DFT results

1. TiZrN2 in P-6m2: DFT-PBE unit cell volume 44.66 Å³, number of formula units Z 1